cubic Ra2CdSeO6 [Fm-3m, No. 225], in the Ra2ZnSeO6 lattice by PET-MAD-S 1.6 (machine-learned potential) => lowest Γ-point phonon frequency excluding acoustic modes (imaginary reported as negative) 109.2 1/cm
CsRbCaFI3 [Imm2] by PET-MAD-S 1.6 (machine-learned potential) => lowest Γ-point phonon frequency excluding acoustic modes (imaginary reported as negative) 21.53 1/cm
monoclinic Ba2SrCdS4 [P2/m, No. 10] by MACE-MPA-0 (machine-learned potential) => lowest Γ-point phonon frequency excluding acoustic modes (imaginary reported as negative) -36.60 1/cm
hexagonal NbTiSi [P-62m, No. 189] by PET-OMat-S (machine-learned potential) => lowest Γ-point phonon frequency excluding acoustic modes (imaginary reported as negative) 163.6 1/cm
rhombohedral Al2In2GaN5 [R-3m, No. 166] by MACE-MPA-0 (machine-learned potential) => lowest Γ-point phonon frequency excluding acoustic modes (imaginary reported as negative) 69.50 1/cm
TiCr2 [Fd-3m], +1% uniaxial strain along [111], other dimensions held by r2SCAN => lowest Γ-point phonon frequency excluding acoustic modes (imaginary reported as negative) 232.0 1/cm
rhombohedral In4NP2As [R3m, No. 160] by PET-MAD-S 1.6 (machine-learned potential) => lowest Γ-point phonon frequency excluding acoustic modes (imaginary reported as negative) 37.35 1/cm
rhombohedral SrCO3 [R3m, No. 160], +1% strain applied along the [1-100] axis by HSE06 => lowest Γ-point phonon frequency excluding acoustic modes (imaginary reported as negative) 86.00 1/cm